First-principles data

- rhombohedral ordered Mg0.5Zn0.5La2Ag [R-3m]: PET-OMat-S (machine-learned potential) (remark: without LO-TO splitting) highest zone-center phonon frequency 190 cm-1
- tetragonal MoCu2Se4 [P-42m], Cu(i) center: r2SCAN+rVV10 with HSE06 band edges transition level above valence band (+1/0) 1.17 eV, transition level below conduction band (+1/0) 0.19 eV
- orthorhombic Nb2TiGe [Cmcm]: r²SCAN mean Bader charge (Ti) 1.27 e, mean Bader charge (Nb) 0.16 e, mean Bader charge (Ge) -1.59 e
- rutile CrO2 [P42/mnm]: r2SCAN+U density 4.90 g/cm³, energy above competing phases -26 meV/atom, states at Fermi level 0.14 per eV per atom; vs measured: density = 4.9 g/cm³